Computed values

MgCd2Zn3O6 (P3m1)
functional: PET-MAD-S 1.6 (machine-learned potential)
G_VRH: 29.73 GPa
aggregate Young's modulus Y (VRH): 82.54 GPa
elastic stiffness constant C11: 161.4 GPa
elastic stiffness constant C12: 98.77 GPa
elastic stiffness constant C13: 97.33 GPa
elastic stiffness constant C33: 203.3 GPa

Li₂Nb₂SeS₅ (Cm, monoclinic)
functional: SevenNet-0 (machine-learned potential)
G_VRH: 13.97 GPa
aggregate Young's modulus Y (VRH): 37.94 GPa
ν_VRH: 0.358
speed of sound (longitudinal, polycrystalline): 3.958 km/s
speed of sound (shear waves, polycrystal): 1.863 km/s
Debye temperature from elastic constants: 237.7 K